At the HSEsol level, hexagonal RbMgSb in P-6m2 shows a volume of the conventional unit cell of 111.2 Å³, a number of atoms in the cell of 3 and a volume per atom of 37.06 Å³. At the MS-PBEl level, AlB2-type manganese diboride (remark: not the ground state) shows a volume of the conventional unit cell (Z = 1) of 22.64 Å³. At the r2SCAN level, Ba5SrS2Se4 in C2/m shows a volume of the conventional unit cell (24 atoms) of 830.2 Å³. According to r2SCAN, trigonal Nb2Ag2Hg7Pb5S4 in P3m1 has a volume of the conventional unit cell of 479.6 Å³ and a number of atoms in the cell of 20. At the PET-OMAD-S (machine-learned potential) level, hexagonal MgScCu2 in P6_3/mmc shows a volume of the conventional unit cell (Z = 2) of 129.4 Å³ and a volume per atom of 16.18 Å³. According to HISS, orthorhombic TiPt3Au2 in Cmmm has a volume of the conventional unit cell of 188.1 Å³ and a number of atoms in the cell of 12. At the r2SCAN level, hexagonal beryllium telluride in P6_3mc shows a volume of the conventional unit cell of 271.6 Å³ and a number of formula units Z of 6. According to r2SCAN+rVV10, triclinic K4PdP2S8 in P-1 has a volume of the conventional unit cell of 379.9 Å³, a number of formula units Z of 1 and a volume per atom of 25.33 Å³. According to MACE-MPA-0 (machine-learned potential), orthorhombic CoWMo2Si8 in Immm has a volume of the conventional unit cell (Z = 2) of 316.2 Å³. At the SOGGA level, tetragonal AgCuCdGeS4 in I-4 shows a volume of the conventional unit cell of 327.8 Å³ and a number of formula units Z of 2. According to SevenNet-0 (machine-learned potential), V6ON5 in I4/mmm has a volume of the conventional unit cell of 240.0 Å³ and a number of atoms in the cell of 24. At the BLYP level, full-Heusler Co2TiSn shows a volume of the conventional unit cell (Z = 4) of 235.7 Å³. According to PBEsol, TaRh2GaGe4 in P-4n2 has a volume of the conventional unit cell of 504.3 Å³ and a number of formula units Z of 4. According to HSE06, tetragonal yttrium diboride in I4/mmm has a volume of the conventional unit cell (6 atoms) of 94.09 Å³. According to PBEsol, monoclinic MgBi2O4 in C2/m has a volume of the conventional unit cell (14 atoms) of 207.8 Å³ and a volume per atom of 14.84 Å³. At the PBEsol level, trigonal Ni2AgIn2 in P3m1 shows a volume of the conventional unit cell of 83.14 Å³ and a number of atoms in the cell of 5. At the r2SCAN level, rhombohedral LiErS2 in R-3m shows a volume of the conventional unit cell (hexagonal axes) of 238.7 Å³ and a number of atoms in the cell of 12. At the TM level, tetragonal ZnSc2SnN4 in I-4 shows a volume of the conventional unit cell of 224.8 Å³ and a number of atoms in the cell of 16. At the SevenNet-0 (machine-learned potential) level, orthorhombic Fe5Co4Si3 in Imm2 shows a volume of the conventional unit cell of 265.2 Å³, a number of formula units Z of 2 and a volume per atom of 11.05 Å³. According to RPBE, B2 RuGa in Pm-3m has a volume of the conventional unit cell (2 atoms) of 28.38 Å³. According to r2SCAN+rVV10, monoclinic platinum tetrafluoride in P2/c has a volume of the conventional unit cell of 133.2 Å³, a number of atoms in the cell of 10 and a volume per atom of 13.32 Å³. According to LAK, hexagonal SrCaSi in P-62m has a volume of the conventional unit cell of 273.4 Å³ and a number of formula units Z of 3. At the EAM (force field) level, MoSi2-type FeAl2 in I4/mmm shows a volume of the conventional unit cell of 89.60 Å³ and a number of formula units Z of 2. According to PBEsol, orthorhombic NbNi3 in Pmmn has a volume of the conventional unit cell of 95.20 Å³ and a number of formula units Z of 2. According to PET-MAD-S 1.6 (machine-learned potential), orthorhombic germanium disulfide in Pnnm has a volume of the conventional unit cell of 131.3 Å³, a number of formula units Z of 2 and a volume per atom of 21.88 Å³. At the r2SCAN+rVV10 level, tetragonal Se4O4 in I4 shows a volume of the conventional unit cell of 341.9 Å³ and a number of formula units Z of 2. At the r2SCAN level, orthorhombic Nd2Ir3Ge5 in Ibam shows a volume of the conventional unit cell of 740.0 Å³ and a number of formula units Z of 4. At the r2SCAN level, Ta6MoFe in I4/mmm shows a volume of the conventional unit cell (16 atoms) of 268.8 Å³. At the r2SCAN level, orthorhombic Os2Ga5Si in Pnnm shows a volume of the conventional unit cell of 281.1 Å³ and a number of atoms in the cell of 16. According to HISS, GaIn3PAs3 in Pmm2 has a volume of the conventional unit cell of 205.8 Å³ and a number of atoms in the cell of 8. According to PET-OMAD-S (machine-learned potential), cubic CdZnAl4O8 in F-43m has a volume of the conventional unit cell (56 atoms) of 562.0 Å³. According to PET-OMAD-S (machine-learned potential), monoclinic Hf2HgI2Br2 in C2/m has a volume of the conventional unit cell (14 atoms) of 434.5 Å³.